{"compound": "Hf₂GeN", "space_group": "P6₃/mmc", "method": "r²SCAN", "g(E_F) [per eV per atom]": 0.34}
{"compound": "Cr3MnRh4", "space_group": "I4/mmm", "method": "r²SCAN", "g(E_F) [per eV per atom]": 0.99}
{"compound": "Sc₂HfCu₄Si₄", "space_group": "Immm", "method": "r²SCAN", "g(E_F) [per eV per atom]": 0.26}
{"compound": "Ta4Pt3S16", "space_group": "C2/m", "method": "r2SCAN+rVV10", "g(E_F) [per eV per atom]": 0.096}